r2SCAN meta-GGA predicts that the chromium molybdenum sulfide CrMo$_{2}$S$_{4}$ (C2/c) has a magnetic moment of 0.00 μB per formula unit.
r2SCAN meta-GGA gives K$_{4}$PdSn$_{4}$ intermetallic (I222) a magnetic moment of 0.00 μB per formula unit.
HSE06 hybrid DFT predicts that Be2GeO4 (P-1) has a magnetic moment of 0.00 μB per formula unit.
DFT (PBE) gives the cesium cobalt sulfide Cs$_{2}$CoS$_{2}$ (Ibam) a magnetic moment of 0.00 μB per formula unit.
r2SCAN+U gives Cs$_{2}$FeO$_{5}$SF (P2$_{1}$/m) a magnetic moment of 0.00 μB per formula unit.
r2SCAN meta-GGA gives Sr$_{3}$SnO$_{6}$ (P2$_{1}$/c) a magnetic moment of 0.00 μB per formula unit.
DFT (PBE) predicts that TaS$_{2}$Cl$_{2}$ (C2/m) has a magnetic moment of 0.00 μB per formula unit.
r2SCAN meta-GGA predicts that Cd$_{3}$Zn intermetallic (P6$_{3}$/mmc) has a magnetic moment of 0.00 μB per formula unit.
r2SCAN meta-GGA gives the nickel molybdenum oxide Ni$_{6}$MoO$_{12}$ (R-3) (remark: another spin order may be lower) a magnetic moment of 6.00 μB per formula unit.
r2SCAN meta-GGA gives the rubidium ytterbium iodide RbYbI$_{3}$ (Pnma) a magnetic moment of 0.00 μB per formula unit.
vdW-DF2 gives the zirconium germanide Zr$_{5}$Ge$_{3}$ (P6$_{3}$/mcm) a magnetic moment of 0.00 μB per formula unit.
r2SCAN meta-GGA predicts that ilmenite-type silver metaantimonate has a magnetic moment of 0.00 μB per formula unit.